Compound & Symmetry & Functional & Volume of the unit cell (Z = 2) [Å³] \\
\hline
palladium(II) sulfite (PdSO$_3$) & P2$_1$/m, No. 11 & r²SCAN+rVV10 & 139.3 \\